According to r²SCAN+U, LaCu3Co4O12 (Im-3) has a gap slope with pressure of 6.9 meV/GPa, a calculated gap slope with log volume of -1.65 eV, a calculated least direct gap slope with log volume of -1.62 eV and a hydrostatic bulk modulus of 240 GPa.

According to DFT-r2SCAN, Cu2VO3(AsO4) (Cm) has a bulk over shear modulus of 1.97, a longitudinal sound speed of 4.72 km/s, a transverse sound speed of 2.60 km/s, a mean sound speed of 2.89 km/s, a Debye temperature of 370 K and a minimum lattice thermal conductivity of 1.0 W/(m K).

According to N12-SX, CsC2O2 (C2/m) (under uniaxial strain of +2.4% in the [010] direction, other dimensions fixed) has a calculated smallest direct gap of 4.369 eV.

According to r²SCAN+U, 6H-A Ba3NiSb2O9 (calculated at 300 K) has a lattice thermal conductivity (a) of 2.4 W/(m K), a lattice thermal conductivity (b) of 2.4 W/(m K) and a lattice thermal conductivity (c) of 2.6 W/(m K).

According to DFT-r2SCAN, the ZrV2Ga4(101) surface (I4/mmm) (12.0-Å-thick slab) has a density of states within about 0.2 eV of the Fermi level of 0.594 states/eV per atom.

According to r²SCAN+U, Sr2MnTc3O9 (Pnma) has a net moment of 0.00 μB per atom.

At the r²SCAN+rVV10 level, C9H15N9OZn (Cc) shows an elastic constant (C44) of 6.1 GPa, an elastic constant (C55) of 7.9 GPa, an elastic constant (C66) of 7.3 GPa, an elastic constant (C15) of 4.4 GPa, an elastic constant (C25) of 4.6 GPa and an elastic constant (C35) of 5.8 GPa.

According to DFT-r2SCAN, Ni2ZnP2 (C2/m) has an elastic constant (C44) of 42.0 GPa, an elastic constant (C55) of 61.2 GPa, an elastic constant (C66) of 76.3 GPa, an elastic constant (C15) of 5.1 GPa, an elastic constant (C25) of -10.5 GPa and an elastic constant (C35) of 1.4 GPa.

At the DFT-r2SCAN level, Y2ZnSn (P21/m) shows a mean Bader basin volume (Y) of 18.5 Å³, a mean Bader basin volume (Zn) of 28.5 Å³ and a mean Bader basin volume (Sn) of 37.6 Å³.

According to DFT-r2SCAN, Ca2Rh3Bi4 (Fmmm) has a quadrupole coupling size (Bi) of 480 MHz and a highest NQR line (Bi) of 79.9 MHz.

According to r²SCAN+rVV10, tetragonal BaO2(110) on tetragonal CuInSe2(101) has a work of separation of 0.453 J/m², a shortest distance across of 1.91 Å and an interface dipole of -1.62 eV.

According to r²SCAN+rVV10, Ba2GaTiS5 (Cmc21) has a magnon bandwidth of 52 meV.

At the DFT-r2SCAN level, the BaRu2P2(103) surface (I4/mmm) (Ru termination above BaP2) shows a surface energy of 1.29 J/m².

At the r²SCAN0 level, Mg2Cd3SSe4 (R3m) (+1.5% isotropic strain within the (0001) plane) shows a calculated smallest direct gap of 2.975 eV.

According to DFT-r2SCAN, YPd2Ag3 (P6/mmm) has a states at the Fermi level of 0.36 per eV per atom.

At the DFT-r2SCAN level, the Hf2PdSb3(101) surface (P-4m2) (Sb termination above Pd) shows a work function of 4.83 eV.

At the HSE06 + SOC level, positive charge carriers (holes) in calcium pyroniobate (C2/m) shows a Seebeck coefficient at 600 K (doping 1e+18 per cm³) of 834 μV/K, a Seebeck coefficient at 600 K (doping 1e+19 per cm³) of 636 μV/K, a Seebeck coefficient at 600 K (doping 1e+20 per cm³) of 438 μV/K and a Seebeck coefficient at 600 K (doping 1e+21 per cm³) of 245 μV/K.

At the DFT-HSE06 level, C20H18CdN2O10 (P-1) shows a calculated least direct gap of 3.18 eV and a calculated band gap with spin-orbit coupling of 3.08 eV.

According to DFT-r2SCAN, LaRuSn3 (Pm-3n) has an electrons per atom (filled shells, Sn 5s) of 1.4, a band centre from the Fermi level (filled shells, Sn 5s) of -7.53 eV, an electrons per atom (filled shells, Sn 5p) of 2.5 and a band centre from the Fermi level (filled shells, Sn 5p) of -2.94 eV.

At the DFT-r2SCAN level, Ba2WN3 (P-1) shows an elastic constant (C45) of -1.2 GPa, an elastic constant (C46) of -0.7 GPa and an elastic constant (C56) of -4.2 GPa.

According to DFT-HSE06, Pb4SnS3TeSe (Imm2) (remark: doubtful: the cell and its end members may not have kept one structure) has an energy of mixing from Pb4SnS3Se2 and Pb4SnS3Te2 in the Imm2 structure of 1.125 meV/atom.

According to DFT-r2SCAN, Sr2Pd3Zn4Al (P-4m2) has a density of 6.56 g/cm³.

At the DFT-r2SCAN level, BaMn3S4 (P2/c) shows a net moment of 0.00 μB per atom.

At the DFT-r2SCAN level, vanadium diarsenide (C2/m) shows a states at the Fermi level per eV per atom of its element (V 3d) of 0.29, a states at the Fermi level per eV per atom of its element (As 4s) of 0.004 and a states at the Fermi level per eV per atom of its element (As 4p) of 0.038.

At the DFT-r2SCAN level, chalcopyrite magnesium silicon arsenide (calculated at 300 K) shows a median free path (heat carriers) of 240 nm, a median speed (heat carriers) of 2.8 km/s and a median lifetime (heat carriers) of 71 ps.

According to DFT-PBEsol, V2MoO8 (Cmm2) (+1% isotropic strain within the (001) plane) has a lowest optical phonon at the zone centre (negative if imaginary) of -147.0 cm⁻¹.

At the DFT-r2SCAN level, LaYPd4Si4 (P4/mmm) shows a field gradient Vzz (Pd) of 1.28 ×10²¹ V/m², a field gradient's asymmetry (Pd) of 0.01, a quadrupole coupling size (Pd) of 20.4 MHz and a highest NQR line (Pd) of 6.13 MHz.

At the r²SCAN+rVV10 level, C10H12ClCuNO4 (P-1) shows an energy above hull of 219 meV/atom, a cohesive energy of 4.74 eV/atom and a density of 1.86 g/cm³.

At the r²SCAN+rVV10 level, Lu2CBr2 (R-3m) shows a nearest neighbours (Lu–C) of 2.46 Å and a nearest neighbours (Lu–Br) of 2.83 Å.

According to DFT-r2SCAN, CaMg7Ni5 (Imm2) has a nearest neighbours (Ni–Ni) of 2.55 Å, a nearest neighbours (Mg–Ni) of 2.57 Å and a nearest neighbours (Ca–Mg) of 2.89 Å.

At the DFT-r2SCAN level, Sr2AlSbO6 (Fm-3m) (remark: has imaginary modes; without LO-TO splitting) shows a top optical phonon of 823 cm⁻¹.

According to r²SCAN shifted to the HSE06 gap, ZnPuF5 (C2/c) has an onset of direct absorption at 1 per μm of 5.27 eV, a calculated onset above band gap of 1.39 eV, an onset of direct absorption at 10 per μm of 7.30 eV, a direct absorption at 589 nm of 0.00 per μm and an efficiency of an ideal solar cell 0.5 μm thick by direct absorption of 0.0 %.